Calculations on In₃GaO₆ (indium gallium oxide) (R3) with vdW-DF-cx yield a unit cell volume (hexagonal axes) of 365.8 Å³ and a number of formula units Z of 3.
With PET-OMAD-S+D3(BJ) (machine-learned potential), we obtain for Ba₂HfO₄ (barium hafnium oxide) (I4/mmm) a unit cell volume (14 atoms) of 224.7 Å³ and a volume per atom of 16.05 Å³.
Calculations on Lu₂MgS₄ thiospinel with PBEsol yield a unit cell volume (Z = 8) of 1285 Å³ and a volume per atom of 22.95 Å³.
Calculations on scheelite-type HfSiO₄ (I4₁/a) with PET-OMAD-S (machine-learned potential) yield a unit cell volume of 230.7 Å³, a number of formula units Z of 4 and a volume per atom of 9.613 Å³.
With r2SCAN, we obtain for Ru₄CSi₃ (R3) a unit cell volume (hexagonal axes, 24 atoms) of 301.4 Å³.
With r2SCAN, we obtain for Mo₂Ti₄Si₃C₃ (C2/c) a unit cell volume of 611.0 Å³ and a number of atoms in the cell of 48.
Calculations on MnCoPt2 (P4/mmm) with r²SCAN+rVV10 yield a unit cell volume of 55.60 Å³, a number of formula units Z of 1 and a volume per atom of 13.90 Å³.
Calculations on CoRu3 (Pmmn) with r2SCAN yield a unit cell volume (Z = 2) of 102.5 Å³.
Calculations on thortveitite-type Mn₂P₂O₇ (C2/m) with PBEsol yield a unit cell volume of 249.9 Å³ and a number of formula units Z of 2.
With PET-OMat-S (machine-learned potential), we obtain for Ag2Cu3In5 (P3m1) a unit cell volume of 204.1 Å³ and a number of formula units Z of 1.
With PET-MAD-S 1.6 (machine-learned potential), we obtain for the Hf-Ta-Ag compound Hf₅TaAg₂ (P4̄m2) a unit cell volume (Z = 1) of 157.8 Å³.
Calculations on InAlAsSb (P2221) with PBEsol yield a unit cell volume (8 atoms) of 227.4 Å³.
With PBEsol, we obtain for TiPtSi₂ (titanium platinum silicide) (Pmn2₁) a unit cell volume (8 atoms) of 113.3 Å³.
With r2SCAN, we obtain for Sc₂TiIr₅B₂ (scandium titanium iridium boride) (P4/mbm) a unit cell volume of 272.2 Å³, a number of formula units Z of 2 and a volume per atom of 13.61 Å³.
With PET-MAD-S 1.6 (machine-learned potential), we obtain for Sn₃PbSi (tin lead silicide) (R3m) a unit cell volume (hexagonal axes, Z = 6) of 998.3 Å³ and a volume per atom of 33.28 Å³.
With r2SCAN, we obtain for WSiGe (P3₂12) a unit cell volume of 127.7 Å³, a number of formula units Z of 3 and a volume per atom of 14.19 Å³.
With PET-OMat-S (machine-learned potential), we obtain for HfGe₃O₈ (P2/m) a unit cell volume of 125.9 Å³ and a number of formula units Z of 1.
With r2SCAN, we obtain for cation-ordered orthorhombic TiZnN₂ a unit cell volume of 191.4 Å³ and a number of atoms in the cell of 16.
Calculations on CsCl-type CsI (Pm3̄m) with r2SCAN yield a unit cell volume of 98.24 Å³, a number of formula units Z of 1 and a volume per atom of 49.12 Å³.
With LC-ωPBE, we obtain for BaCu₂O₂ (barium copper oxide) (I4₁/amd) a unit cell volume of 329.0 Å³ and a number of formula units Z of 4.
With r2SCAN, we obtain for LuLiSeS (P1) a unit cell volume (Z = 3) of 249.4 Å³.
Calculations on RbTe₆ (rubidium telluride) (Cmmm) with r²SCAN+rVV10 yield a unit cell volume of 513.7 Å³ and a number of formula units Z of 2.
Calculations on Fe₅GaGe₂ (iron gallium germanide) (I4/mmm) with PET-OMat-S (machine-learned potential) yield a unit cell volume (Z = 2) of 186.5 Å³.
With PET-OMat-S (machine-learned potential), we obtain for InBAlAs₃ (Cm) a unit cell volume (12 atoms) of 259.4 Å³.
With PET-OMat-S (machine-learned potential), we obtain for the Ta-Ir-Co compound Ta₂IrCo₅ (Amm2) a unit cell volume (16 atoms) of 201.8 Å³.
Calculations on Li₂PdH₂ (lithium palladium hydride) (I4/mmm) with r2SCAN yield a unit cell volume (10 atoms) of 98.50 Å³.
Calculations on the Ba-Au-Cu compound Ba₂AuCu (Fm3̄m) with r2SCAN yield a unit cell volume (Z = 4) of 497.0 Å³.
With r²SCAN+U+rVV10, we obtain for TaVO₅ (tantalum vanadium oxide) (Pnma) a unit cell volume (28 atoms) of 457.8 Å³.
Calculations on RhPSe (P213) with BEEF-vdW yield a unit cell volume (12 atoms) of 204.0 Å³.
With HSE06, we obtain for ordered In₀.₅Ga₀.₂₅Al₀.₂₅As₀.₇₅P₀.₂₅ (Cm) a unit cell volume of 398.0 Å³ and a number of atoms in the cell of 16.
Calculations on Ga₂AlInAs₂P₂ (Pm) with LDA yield a unit cell volume of 177.5 Å³, a number of formula units Z of 1 and a volume per atom of 22.19 Å³.
With PBEsol, we obtain for ordered Al₀.₅Ga₁.₅SiO₅ (Pnn2) a unit cell volume of 367.4 Å³ and a number of atoms in the cell of 32.